r²SCAN predicts that Hf8C4ON3 (space group R-3m) has a quadrupole coupling size (N) of 0.305 MHz and a highest NQR line (N) of 0.281 MHz.
r²SCAN gives Hf2MoGa (space group P4/mmm) a quadrupole coupling size (Mo) of 2.72 MHz, a highest NQR line (Mo) of 0.817 MHz, a field gradient Vzz (Ga) of 0.44 ×10²¹ V/m², a field gradient's asymmetry (Ga) of 0.00, a quadrupole coupling size (Ga) of 1.81 MHz and a highest NQR line (Ga) of 0.904 MHz.